Calculated properties

BaSiO3 (space group C2/c, monoclinic) by a photodiode's simulation (drift-diffusion, with HSE06's gap and AMSET on r2SCAN's bands) (remark: for evenly absorbed light, since the calculation absorbs none) => photodiode 3 dB bandwidth 0.19 GHz, photodiode saturation current density 61.5 A/cm²